Task: estimate the LAK result for tetragonal Ba3 In2 O6 (I4/mmm, tetragonal).
Answer: unit-cell volume 395.1 Å³ and number of formula units Z 2

Task: estimate the MACE-MPA-0 (machine-learned potential) result for orthorhombic As2 Se1 Te1 Zr2 (Imm2, orthorhombic).
Answer: conventional cell volume 266.8 Å³ and number of formula units Z 2

Task: estimate the GGA-PBEsol result for cubic double perovskite caesium silver indium bromide.
Answer: volume of the unit cell 1300 Å³ and number of atoms in the cell 40

Q: What does r²SCAN give for V3Mn3Fe4Si2C2 (F-43m)?
A: The unit cell volume (Z = 8) is 1217 Å³.

Q: What does rev-vdW-DF2 give for ThCr2Si2-type BaPd₂As₂?
A: The volume of the unit cell (Z = 2) is 212.0 Å³.

Task: estimate the r²SCAN result for Ca5Lu5Co2Ni14GaSi3 (P-1).
Answer: cell volume 906.6 Å³ and number of atoms in the cell 60

Task: estimate the GGA-PBEsol result for tetragonal In1 Nb2 Sc2 Ti1 (P4/mmm, tetragonal).
Answer: unit cell volume 119.1 Å³ and number of formula units Z 1

Task: estimate the r²SCAN result for orthorhombic B2 Be1 N4 Si1 (Pmn2₁, orthorhombic).
Answer: unit-cell volume (16 atoms) 112.8 Å³

Task: estimate the r2SCAN+D3(BJ) result for NaCl-type strontium monoxide.
Answer: unit cell volume 136.5 Å³ and number of atoms in the cell 8

Q: What does r2SCAN+U give for orthorhombic Ag1 As1 Ca2 Ni2 O12 V2 (Ibca, orthorhombic)?
A: The conventional cell volume is 1899 Å³ and the number of atoms in the cell is 160.

Task: estimate the PET-OMAD-S (machine-learned potential) result for trigonal Al1 Ga1 In2 N4 (P3m1, trigonal).
Answer: volume of the conventional unit cell 105.4 Å³ and number of atoms in the cell 8

Task: estimate the PET-OMAD-S+D3(BJ) (machine-learned potential) result for rhombohedral Bi1 Sb1 Te3 (R3m, rhombohedral).
Answer: volume of the unit cell (hexagonal axes, Z = 3) 458.3 Å³

Task: estimate the optB88-vdW result for rhombohedral As5 B3 Ga2 (R3m, rhombohedral).
Answer: cell volume V (hexagonal axes, 30 atoms) 537.3 Å³

Q: What does r2SCANh give for triclinic Cd16 Ge15 N32 Pb1 (P1, triclinic)?
A: The unit-cell volume (Z = 1) is 846.1 Å³.

Q: What does rev-vdW-DF2 give for PtSTe (P-6m2)?
A: The unit cell volume (Z = 2) is 128.7 Å³.

Q: What does PET-OMat-S (machine-learned potential) give for LiZrCoPb (F-43m)?
A: The unit cell volume is 261.8 Å³, the number of formula units Z is 4 and the volume per atom is 16.36 Å³.

Task: estimate the HSEsol result for monoclinic As3 Cr1 Mo1 P1 (Cm, monoclinic).
Answer: unit cell volume (Z = 2) 175.8 Å³ and volume per atom 14.65 Å³

Task: estimate the r2SCAN+U result for triclinic Co1 O14 S2 Te2 Yb2 (P1̄, triclinic).
Answer: unit cell volume (Z = 1) 298.8 Å³

Q: What does r2SCAN+rVV10 give for monoclinic As3 Ga1 Mg1 Si1 (Cc, monoclinic)?
A: The unit cell volume (Z = 4) is 553.4 Å³.

Q: What does GGA-PBEsol give for cubic Al1 Ga1 O3 (Pm3̄m, cubic)?
A: The cell volume (Z = 1) is 48.10 Å³.

Q: What does r²SCAN give for cubic Bi1 Li2 Na1 (Fm3̄m, cubic)?
A: The unit cell volume is 337.0 Å³ and the number of formula units Z is 4.

Q: What does vdW-DF3-opt2 give for monoclinic Se4 Ti1 Zr1 (P2/m, monoclinic)?
A: The volume of the unit cell is 139.1 Å³ and the number of atoms in the cell is 6.

Task: estimate the r2SCAN+U result for rhombohedral Co1 Li4 Mo8 O48 Re4 Zn7 (R3m, rhombohedral).
Answer: conventional cell volume (hexagonal axes) 8560 Å³, number of formula units Z 3 and volume per atom 39.63 Å³

Task: estimate the r²SCAN result for hexagonal barium calcium carbonate (P6₃/m, hexagonal).
Answer: unit cell volume (20 atoms) 285.8 Å³

Q: What does r²SCAN give for tetragonal As4 Cd1 Mg1 Si2 (I4̄, tetragonal)?
A: The conventional cell volume (16 atoms) is 378.4 Å³.

Q: What does r²SCAN give for tetragonal Au3 Mo1 (I4/mmm, tetragonal) (remark: doubtful)?
A: The cell volume V is 141.4 Å³ and the number of atoms in the cell is 8.

Q: What does r2SCAN+rVV10+SOC give for tetragonal Al1 Ga3 La1 (I4mm, tetragonal)?
A: The volume of the conventional unit cell (Z = 2) is 204.6 Å³.

Task: estimate the GGA-PBEsol result for tetragonal Ca2 Sb1 (I4/mmm, tetragonal).
Answer: unit-cell volume (12 atoms) 366.7 Å³

Task: estimate the PET-OMat-S+D3(BJ) (machine-learned potential) result for trigonal Al1 In1 Sb2 (P3m1, trigonal).
Answer: volume of the conventional unit cell (12 atoms) 383.8 Å³ and volume per atom 31.98 Å³

Task: estimate the r²SCAN result for trigonal Cd1 Ce1 In1 (P3̄m1, trigonal).
Answer: unit cell volume 165.2 Å³ and number of formula units Z 2

Q: What does PET-OMat-S (machine-learned potential) give for hexagonal Ge2 Ni1 Pd2 Pt1 (P6̄m2, hexagonal)?
A: The conventional cell volume is 88.52 Å³ and the number of atoms in the cell is 6.

Q: What does PET-OMAD-S (machine-learned potential) give for beta-Sn (I41/amd)?
A: The unit cell volume is 107.1 Å³ and the number of atoms in the cell is 4.